PBE predicts that MgSe₄SiZn [C2/m] has a cell volume V of 683.0 Å³ and a number of atoms in the cell of 28.
PBE predicts that the Ir-Be compound IrBe₂ [P6₃/mmc] has a cell volume V (12 atoms) of 118.3 Å³ and a volume per atom of 9.860 Å³.
PBE predicts that Al₂AsP [P3m1] has a cell volume V of 88.83 Å³ and a number of formula units Z of 1.
AM05+U gives CuGaSSe [Cc] a cell volume V of 319.6 Å³ and a number of atoms in the cell of 16.
PBEsol predicts that Cu₂GeO₄Sr [I4̄2m] has a cell volume V of 198.0 Å³, a number of formula units Z of 2 and a volume per atom of 12.38 Å³.
r²SCAN+D3(BJ) gives Sr4SSe3 [R-3m] a cell volume V (hexagonal axes) of 707.8 Å³ and a number of atoms in the cell of 24.
PBE gives scandium tantalum carbide (ScTaC₂) [R3̄m] a cell volume V (hexagonal axes) of 140.9 Å³ and a number of atoms in the cell of 12.
PET-MAD-S 1.6 (machine-learned potential) gives Ag₅BrI₄ [I4/mmm] a cell volume V of 566.1 Å³ and a number of formula units Z of 2.
MACE-MPA-0 (machine-learned potential) gives BaSrSnPbO6 [F-43m] a cell volume V of 607.5 Å³, a number of atoms in the cell of 40 and a volume per atom of 15.19 Å³.
r²SCAN gives spinel Ga₂O₄Zn [Fd3̄m] a cell volume V of 580.7 Å³ and a number of formula units Z of 8.
r²SCAN predicts that ZrSn3S7Se [R3m] has a cell volume V (hexagonal axes) of 873.0 Å³, a number of atoms in the cell of 36 and a volume per atom of 24.25 Å³.
LDA gives the Pd-Au-Ag compound PdAuAg₂ [P3̄m1] a cell volume V (4 atoms) of 75.03 Å³.
PBE predicts that C₅Si₃ [P4̄3m] has a cell volume V of 74.12 Å³, a number of atoms in the cell of 8 and a volume per atom of 9.266 Å³.
r²SCAN gives the Pt-Au compound PtAu [P6̄m2] a cell volume V of 33.18 Å³ and a number of formula units Z of 1.
r²SCAN gives TiZn [P4/mmm] a cell volume V of 30.72 Å³, a number of formula units Z of 1 and a volume per atom of 15.36 Å³.
r²SCAN predicts that zirconium molybdenum nitride (Zr₃MoN₆) [Pnma] has a cell volume V of 547.2 Å³ and a number of formula units Z of 4.